Computed values

r2SCAN+rVV10 gives RaPbF4 (space group P4/nmm) a mean atomic volume of 17.7 Å3/atom.

HSE06 + SOC gives electron transport in Si1 Te1 (space group Cm) a thermoelectric power at 600 K and a carrier density of 1e+18 cm⁻³ of -610 μV/K, a thermoelectric power at 600 K and a carrier density of 1e+19 cm⁻³ of -413 μV/K, a thermoelectric power at 600 K and a carrier density of 1e+20 cm⁻³ of -228 μV/K and a thermoelectric power at 600 K and a carrier density of 1e+21 cm⁻³ of -79 μV/K.

HSE06 gives Hg on S's site in Mg2HgS3 (space group Fdd2) (site 16b at 0.01 0.42 0.88) (remark: further charges may be stable) a (2+/0) level relative to the valence band maximum of 2.02 eV, a (2+/0) level's depth below the conduction band minimum of 0.72 eV, a (0/2−) level relative to the valence band maximum of 2.73 eV and a (0/2−) level's depth below the conduction band minimum of 0.01 eV.

HSE06 gives Zr$_4$CuZn intermetallic (space group P4/mmm) a lowest optical phonon frequency at Γ (imaginary shown as negative) of 77.86 cm⁻¹.